DFT results

r²SCAN+rVV10 gives O6Pb2TiZr (R3m, rhombohedral) a unit cell volume (hexagonal axes, 30 atoms) of 400.9 Å³.
r2SCAN meta-GGA predicts that CCdMoNb (P-3m1, trigonal) has a volume of the unit cell (8 atoms) of 121.5 Å³.
DFT-LDA predicts that CaO6SeSn (P312, trigonal) has a volume of the conventional unit cell of 109.3 Å³ and a number of atoms in the cell of 9.
GFN1-xTB (tight binding) gives MgPb5Se3Te3 (P3m1, trigonal) a cell volume of 324.1 Å³ and a number of atoms in the cell of 12.
DFT (PBEsol) predicts that Ag2C2N2SeTe (P3m1, trigonal) has a unit cell volume of 423.0 Å³ and a number of formula units Z of 2.
PET-OMat-S (machine-learned potential) gives tetragonal rutile O2V (remark: doubtful: it relaxed to a cell whose proportions differ from the given one's by over 8%) a cell volume V (Z = 2) of 61.81 Å³.
r2SCAN meta-GGA predicts that C2NaO6Sc (R-3, rhombohedral) has a unit-cell volume (hexagonal axes, 30 atoms) of 330.9 Å³.
r2SCAN meta-GGA gives CsLuO2 (R32) a conventional cell volume (hexagonal axes, 24 atoms) of 547.9 Å³.
DFT (PBEsol) predicts that α-Si2Sr has a volume of the unit cell of 274.1 Å³ and a number of formula units Z of 4.
MACE-MPA-0 (machine-learned potential) gives CaCoO8S2 (C2/m, monoclinic) a unit cell volume of 312.0 Å³ and a number of atoms in the cell of 24.
DFT (PBEsol) gives Cu3Mg2Sc2 (R-3m, rhombohedral) a volume of the conventional unit cell (hexagonal axes) of 365.2 Å³ and a number of atoms in the cell of 21.
PBEsol+D3(BJ) gives cubic K3Sb (Fm-3m) a cell volume V of 538.5 Å³ and a number of atoms in the cell of 16.
r2SCAN meta-GGA gives LiB5O2N4 (P-4m2) a unit cell volume (Z = 1) of 75.36 Å³.
r2SCAN meta-GGA predicts that AgAl (P2_1/m, monoclinic) has a conventional cell volume of 134.7 Å³ and a number of atoms in the cell of 8.
r²SCAN+U gives MoO5Ta (C2/c, monoclinic) a unit cell volume of 339.4 Å³ and a number of atoms in the cell of 28.
MACE-MPA-0 (machine-learned potential) predicts that CoPdPtSi3 (P4mm, tetragonal) (remark: doubtful: it relaxed to a cell whose proportions differ from the given one's by over 8%) has a unit-cell volume (Z = 1) of 77.66 Å³.